With r2SCAN+rVV10, we obtain for a self-trapped hole (STH) in Sr₄Se₃S (space group P4/mmm) (remark: no self-trapped carrier was found) a trapping energy of 0.00 eV.